crystal	space group	theory	result
Rh2IrTe6	C2/m	DFT (r2SCAN)	elastic modulus c44 46.5 GPa; elastic modulus c55 63.3 GPa; elastic modulus c66 44.0 GPa; elastic modulus c15 -17.7 GPa; elastic modulus c25 3.8 GPa; elastic modulus c35 -16.2 GPa
Sn2NiSrGe	I4mm	DFT (r2SCAN)	elastic modulus c11 115 GPa; elastic modulus c12 46.2 GPa; elastic modulus c13 47.2 GPa; elastic modulus c33 121 GPa; elastic modulus c44 38.2 GPa; elastic modulus c66 38.3 GPa